Calculated properties

- LaSbSiO6 (P21/m): r²SCAN total spin moment 0.00 μB per formula unit